Crystal; Space group; System; Functional; Remark; Result
BaCuRu5O11; P63mc; -; r2SCAN meta-GGA; -; net magnetic moment μ 0.00 Bohr magnetons per atom
PtSeS/GaGeTe van der Waals heterostructure; -; -; r²SCAN+rVV10 with HSE06 band edges; this method failed a lab check: barrier for holes; valence band offset E_v(GaGeTe) − E_v(PtSeS) 1.26 eV
Pd12Ag3Cu; P4/mmm; neutral Pd-on-Ag antisite (site 1 of 2), 32-atom cell, from the pure elements; PET-OMat-S (machine-learned potential); -; E_f 0.16 eV
half-Heusler ScNiSb; F-43m; (100) surface, ending in ScSb over Ni, from the bulk band edges; r2SCAN meta-GGA; -; surface electron affinity χ 3.35 eV
Mn5GeB2; I4/mcm; double counting: fixed, bands: r2scan, kelvin: 600; r²SCAN+DMFT at 600 K with a fixed double counting, paramagnetic; -; "paramagnetic DMFT band gap 0.0 eV; DMFT local moment m_loc on long timescales 1.53 μB; equal-time local moment from DMFT 2.36 μB"
P63/mmc Mg(0001) on Pm-3m FeRh(111); -; -; r²SCAN+rVV10; -; "work per unit area to separate the interface into two free surfaces 3.29 J m-2; shortest interfacial contact distance 2.49 Å; work function difference (Mg minus FeRh) -0.810 eV"
HfPdIn2; P4/mmm; -; PET-MAD-S 1.6 (machine-learned potential); -; bulk elastic modulus 99 GPa
InGa2N2As; P3m1; -; r2SCAN meta-GGA; -; lowest zone-centre optic mode frequency (negative when imaginary) 60.65 1/cm
Ti2AgAu; P4mm; -; r2SCAN meta-GGA; -; "real part of the dielectric function at 633 nm -4.8; imaginary part of the relative permittivity at 633 nm 29"
film of tetragonal MnPt(110) on cubic MnSe(100); -; -; r²SCAN+rVV10; this method failed a lab check: work of separation; work per unit area to separate the interface into two free surfaces 1.76 J m-2
C12H11ClO; Cc; -; r²SCAN+rVV10; -; "oxygen electric field gradient (V_zz) -17.6 ×10²¹ V/m²; O quadrupolar asymmetry parameter η_Q 0.19; O quadrupolar coupling constant C_Q (absolute value) 10.9 MHz; highest O NQR frequency 3.25 MHz; chlorine electric field gradient (V_zz) 33.9 ×10²¹ V/m²; Cl quadrupolar asymmetry parameter η_Q 0.12"
ScRhH6; R-3m; -; DFT (PBEsol); without LO-TO splitting; top zone-centre optical mode 1993 1/cm